Computed values

With rVV10, we obtain for Ta3CSe3 (R-3) a minimum optical phonon frequency ω_min at the Γ point (imaginary modes negative) of 37.79 1/cm. With DFT (LDA), we obtain for XeBr2 (I4/mmm) a minimum optical phonon frequency ω_min at the Γ point (imaginary modes negative) of 55.41 1/cm.